First-principles data

Within r²SCAN, CaRh6As4 (No. 187) is found to have a unit-cell volume (11 atoms) of 170.7 Å³ and a volume per atom of 15.52 Å³. Within HSE, Mg4Zn3CdTe8 (No. 5) is found to have a unit-cell volume of 1026 Å³ and a number of formula units Z of 2. Within GGA-PBE, MgCu2O3 (Cmc21) is found to have a unit-cell volume of 287.3 Å³, a number of formula units Z of 4 and a volume per atom of 11.97 Å³. Within rVV10, CClN (No. 107) is found to have a unit-cell volume of 135.0 Å³, a number of atoms in the cell of 6 and a volume per atom of 22.50 Å³. NaBiTc2O6 (No. 146) was studied in r²SCAN+rVV10, where its unit-cell volume (hexagonal axes) equals 356.1 Å³, its number of formula units Z equals 3 and its volume per atom equals 11.87 Å³. In4PAs2Sb (No. 111) was studied in r²SCAN, where its unit-cell volume equals 235.1 Å³ and its number of formula units Z equals 1. Ba2LaCr3O9 (No. 5) was studied in PBE+U, where its unit-cell volume (30 atoms) equals 371.7 Å³. LiBa2CuN2 (P42/mnm) was studied in r²SCAN, where its unit-cell volume (Z = 2) equals 240.1 Å³.